First-principles data

- GaIr4Sc5 [P4/mmm, No. 123]: r²SCAN energy above the ground-state hull 3 meV per atom, cohesive energy 6.18 eV/atom, Fermi-level density of states 0.31 per eV per atom, bare electronic specific heat coefficient γ 7.2 mJ/(mol K²), density 10.4 g cm⁻³, E_form (SOC) -1.017 eV/atom
- ZnCoY [C2/m, No. 12]: r²SCAN energy above the ground-state hull 86 meV per atom, cohesive energy 3.65 eV/atom, Fermi-level density of states 0.57 per eV per atom, bare electronic specific heat coefficient γ 4.05 mJ/(mol K²), density 6.55 g cm⁻³